Computed values

Compound	Symmetry	Case	Theory	Result	experiment
Cr2Ir5Au	I4/mmm	-	PBEsol+DMFT	electronic heat capacity coefficient γ 77.456 mJ/(mol K²)	-
Ag₅GeTe₆	C2/m	-	r²SCAN+rVV10	energy above hull 32 meV/atom; cohesive energy 2.94 eV/atom; states at Fermi level 0.49 per eV per atom; unenhanced Sommerfeld coefficient 14.0 mJ/(mol K²); density 7.79 g/cm³; formation energy with spin-orbit coupling -0.033 eV/atom	-
Gd₃CoSn	Pm3̄m	-	PBEsol+DMFT	electronic heat capacity coefficient γ 9.670 mJ/(mol K²)	-
columbium (Nb)	R3̄m	-	PBEsol+DMFT	electronic heat capacity coefficient γ 3.852 mJ/(mol K²)	Nb (Im-3m): Sommerfeld coefficient 7.8 mJ/(mol K²) (normal state, critically selected value, low-temperature calorimetry)
MnFe₂Ni	P4/mmm	-	PBEsol+DMFT	electronic heat capacity coefficient γ 40.04 mJ/(mol K²)	-
Hf₂VS₂Se₄	P3̄m1	+1.6% uniaxial strain along [0001], other dimensions held	PBEsol+DMFT	electronic heat capacity coefficient γ 28.809 mJ/(mol K²)	-
germanium(IV) oxide (GeO2)	Ama2	-	DFT (PBEsol)	lowest optical phonon at the zone centre (negative if imaginary) 31.15 cm⁻¹; mean Grüneisen parameter at 300 K 0.198; heat capacity at constant pressure at 300 K 53.52 J/(mol K); entropy at 298.15 K 61.74 J/(mol K)	GeO2 (amorphous): Grüneisen parameter 0.2 (293 K); GeO2 (hexagonal, P3121): heat capacity 12.412 cal/(mol K) (298 K); GeO2 (phase not stated): standard entropy 39.7 J/(mol K) (298 K)
HfPdAs	P6̄2m	-	DFT (r2SCAN)	vibrational entropy (50 K) 17.1 J/(mol K); vibrational entropy (100 K) 47.1 J/(mol K); vibrational entropy (200 K) 90.6 J/(mol K); vibrational entropy (298 K) 118.8 J/(mol K); vibrational entropy (600 K) 169.8 J/(mol K); vibrational entropy (1000 K) 207.9 J/(mol K)	-
Ti5Zn2Sn	I4/mmm	-	DFT (r2SCAN)	energy above hull 25 meV/atom; cohesive energy 3.98 eV/atom; states at Fermi level 0.64 per eV per atom; unenhanced Sommerfeld coefficient 12.08 mJ/(mol K²); density 6.04 g/cm³; formation energy with spin-orbit coupling -0.278 eV/atom	-
EuGe2-type CaSi2	P-3m1	-	DFT (PBEsol)	mean linear thermal expansion coefficient at 300 K 11.48 10⁻⁶/K; mean Grüneisen parameter at 300 K 1.125; heat capacity at constant pressure at 300 K 67.50 J/(mol K); entropy at 298.15 K 80.37 J/(mol K)	-
ScNb₂O₆	P2₁	+1% uniaxial strain along [100]	PBEsol+DMFT	electronic heat capacity coefficient γ 11.709 mJ/(mol K²)	-
Ca₄Al₂N	I4₁/amd	-	DFT (r2SCAN)	energy above hull 0.0 meV/atom; cohesive energy 3.48 eV/atom; states at Fermi level 0.27 per eV per atom; unenhanced Sommerfeld coefficient 4.41 mJ/(mol K²); density 2.27 g/cm³	-